Task: estimate the r²SCAN result for In7Mg2Sr3 (R-3m, rhombohedral).
Answer: volume 27.9 A^3/atom

Task: estimate the HSE result for O_i in minrecordite C2CaO6Zn (remark: further charges may be stable).
Answer: transition level ε(1+/0) measured from the VBM 0.34 eV, transition level ε(1+/0) measured down from the CBM 5.84 eV, transition level ε(0/2-) measured from the VBM 2.85 eV and transition level ε(0/2-) measured down from the CBM 3.33 eV

Q: What does r²SCAN give for As4Pt3ScSr2 (P-4m2, tetragonal)?
A: The absolute value of the nuclear quadrupole coupling constant of scandium is 8.92 MHz and the highest Sc NQR frequency is 1.91 MHz.

Q: What does WC give for CsCl-type AsU?
A: The mean density of states in a window of roughly ±0.2 eV centred on EF is 2.314 states/eV per atom, the mean carrier speed at the Fermi energy is 1.408 10⁵ m/s, the spin polarization P close to the Fermi level is 80.15 % and the maximum site-projected spin moment is 2.047 μ_B.
In the lab, AsU (NaCl type, Fm-3m) shows an ordered moment of 1.9 μB (for U, type f1 magnetic phase, neutron diffraction).

Q: What does r²SCAN give for IrMgNbO6 (P4_2nm, tetragonal)?
A: The calculated bandgap energy is 0.37 eV.

Q: What does r²SCAN give for the (1 1 0) face of HfIr2Zn (Fm-3m, cubic)?
A: The surface formation energy is 2.30 J m⁻².

Task: estimate the r²SCAN result for CuMoPt6 (P4/mmm, tetragonal).
Answer: reflectivity (450 nm) 71 %, reflectivity (550 nm) 74 %, reflectivity (633 nm) 73 % and reflectivity (650 nm) 73 %

Q: What does r²SCAN give for NSc2Zn (Cmcm, orthorhombic)?
A: The bare intraband plasma frequency ħω_p is 2.91 eV, the minimum Drude plasma frequency over polarization directions is 1.37 eV, the lowest-energy plasmon is 13.25 eV, the solar-weighted absorptance of an optically thick sample is 50 %, the daylight transmittance of a 10 nm film is 36 % and the hyperbolic bandwidth is 0.00 eV.

Q: What does HSE give for Tm_i in B5O12Tm3 (Pmna, orthorhombic) (remark: 4f levels left out)?
A: The transition level ε(0/1-) measured from the VBM is 6.58 eV and the transition level ε(0/1-) measured down from the CBM is 0.59 eV.

Q: What does r²SCAN give for perovskite HfS3Sr (Pnma, orthorhombic)?
A: The αe is 1.69, the electron polaron binding energy is 58 meV, the electron-polaron mass m_pol is 0.77 mₑ, the Fröhlich electron-phonon coupling parameter for holes is 1.67, the hole polaron binding energy is 57 meV and the m_pol (holes) is 0.77 mₑ.

Q: What does r²SCAN+rVV10 give for a neutral B vacancy in h-BN (P63/mmc) (B-rich)?
A: The formation energy before relaxation is 10.77 eV and the change in net magnetisation is 1 μ_B.

Q: What does r²SCAN+rVV10 give for C14H30O22S2Zn (P-1, triclinic)?
A: The heat of formation is -0.84 eV/atom.

Task: estimate the r²SCAN+rVV10 result for AgGa4InTe8 (C2, monoclinic) (T/K = 600).
Answer: lattice thermal conductivity κL 1.2 W/mK, lattice thermal conductivity without isotope scattering 1.2 W/mK, lattice thermal conductivity of a polycrystal with 100 nm grains 0.85 W/mK, thermal diffusivity due to phonons 0.93 mm²/s, isochoric heat capacity Cv 1.30 MJ/(m³ K) and heat-capacity-weighted relative anharmonic linewidth (% of phonon frequency) 3.1

Task: estimate the r²SCAN result for Ge2LaYZn2 (P6_3/mmc, hexagonal).
Answer: L* value 76, a* value 4, b* (CIELAB color) 4 and chroma in the CIE L*a*b* colour space 6

Task: estimate the r²SCAN result for Al3PdY4 (P4/mmm, tetragonal).
Answer: bare intraband plasma frequency ħω_p 3.19 eV, minimum Drude plasma frequency over polarization directions 2.30 eV, lowest-energy plasmon 13.00 eV, −Re(ε)/Im(ε) at a wavelength of 633 nm 0.11, solar-weighted absorptance of an optically thick sample 42 % and daylight transmittance of a 10 nm film 21 %

Q: What does r²SCAN give for HgK (P-1, triclinic)?
A: The ρ × λ (worst axis) is 62.9 ×10⁻¹⁶ Ω m².